{"formula": "V5Ga2Si (vanadium gallium silicide)", "sg": "I4/mcm, no. 140", "xc": "r²SCAN", "remark": "metallic, and in good metals electrons carry most of the heat", "Pugh's ratio B/G": 1.45, "longitudinal sound velocity [km s⁻¹]": 6.61, "shear wave velocity [km s⁻¹]": 3.96, "average speed of sound [km s⁻¹]": 4.38, "Debye temperature (ΘD) [K]": 544, "minimum lattice thermal conductivity [W/(m K)]": 1.4}
{"formula": "α-Co2P2O7", "sg": "P21/c", "xc": "r2SCAN+U", "Pugh's ratio B/G": 2.36, "longitudinal sound velocity [km s⁻¹]": 7.18, "shear wave velocity [km s⁻¹]": 3.74, "average speed of sound [km s⁻¹]": 4.18, "Debye temperature (ΘD) [K]": 559, "minimum lattice thermal conductivity [W/(m K)]": 1.6}
{"formula": "ScHfZr2N", "sg": "P4/mmm", "xc": "r²SCAN", "remark": "metallic, and in good metals electrons carry most of the heat", "Pugh's ratio B/G": 1.86, "longitudinal sound velocity [km s⁻¹]": 5.50, "shear wave velocity [km s⁻¹]": 3.08, "average speed of sound [km s⁻¹]": 3.42, "Debye temperature (ΘD) [K]": 383, "minimum lattice thermal conductivity [W/(m K)]": 0.92}
{"formula": "Sr2PdZrO6 (strontium palladium zirconium oxide)", "sg": "P21/c, no. 14", "xc": "r²SCAN", "Pugh's ratio B/G": 2.05, "longitudinal sound velocity [km s⁻¹]": 6.82, "shear wave velocity [km s⁻¹]": 3.71, "average speed of sound [km s⁻¹]": 4.13, "Debye temperature (ΘD) [K]": 524, "minimum lattice thermal conductivity [W/(m K)]": 1.4}